PtMgBa3O6 (R-3c, rhombohedral), holes by r2SCAN + SOC (remark: The holes are so heavy that they may hop rather than move in bands, which the calculation assumes) → maximum PF/τ at 300 K 7.0 ×10¹⁰ W/(m K² s), maximum PF/τ at 600 K 6.1 ×10¹⁰ W/(m K² s), maximum PF/τ at 900 K 5.5 ×10¹⁰ W/(m K² s)
delafossite copper scandium oxide (R-3m, rhombohedral), conduction-band electrons by r2SCAN + SOC → maximum PF/τ at 300 K 17 ×10¹⁰ W/(m K² s), maximum PF/τ at 600 K 52 ×10¹⁰ W/(m K² s), maximum PF/τ at 900 K 89 ×10¹⁰ W/(m K² s)
gamma-YPS, holes by HSE06 + SOC → maximum PF/τ at 300 K 11 ×10¹⁰ W/(m K² s), maximum PF/τ at 600 K 18 ×10¹⁰ W/(m K² s), maximum PF/τ at 900 K 20 ×10¹⁰ W/(m K² s)
InCa3P3 (Pnma, orthorhombic), conduction-band electrons by HSE06 + SOC → maximum PF/τ at 300 K 5.7 ×10¹⁰ W/(m K² s), maximum PF/τ at 600 K 17 ×10¹⁰ W/(m K² s), maximum PF/τ at 900 K 27 ×10¹⁰ W/(m K² s)
barium yttrium oxide (Pnma, orthorhombic), holes by HSE06 + SOC → maximum PF/τ at 300 K 9.8 ×10¹⁰ W/(m K² s), maximum PF/τ at 600 K 15 ×10¹⁰ W/(m K² s)
rubidium germanium tribromide (Pna21, orthorhombic), holes by HSE06 + SOC → maximum PF/τ at 300 K 2.2 ×10¹⁰ W/(m K² s), maximum PF/τ at 600 K 6.1 ×10¹⁰ W/(m K² s), maximum PF/τ at 900 K 11 ×10¹⁰ W/(m K² s)
lithium monoarsenide (P21/c, monoclinic), conduction-band electrons by r2SCAN + SOC (remark: The undoped crystal's own electrons and holes change the coefficient by 10 μV/K or more up to 10¹⁸ per cm³ at 600 K and up to 10¹⁹ at 900 K, and the second set's often at heavier doping and lower temperature too. Those values hang on the gap, and on giving electrons and holes the same relaxation time. r2SCAN usually makes a gap too narrow. HSE06 gives these bands a gap of 0.98 eV) → maximum PF/τ at 300 K 7.7 ×10¹⁰ W/(m K² s), maximum PF/τ at 600 K 20 ×10¹⁰ W/(m K² s)
neodymium monoantimonide (Fm-3m, cubic), holes by r2SCAN + SOC (remark: The undoped crystal's own electrons and holes change the coefficient by 10 μV/K or more up to 10²¹ per cm³ at 300 K, up to 10²¹ at 600 K and up to 10²¹ at 900 K, and the second set's often at heavier doping and lower temperature too. Those values, of which some even have their sign reversed, hang on the overlap, and on giving electrons and holes the same relaxation time. r2SCAN can close a real gap. In the DFT code and without spin-orbit coupling, HSE06 gives these bands no gap) → maximum PF/τ at 300 K 0.61 ×10¹⁰ W/(m K² s), maximum PF/τ at 600 K 3.6 ×10¹⁰ W/(m K² s), maximum PF/τ at 900 K 8.1 ×10¹⁰ W/(m K² s)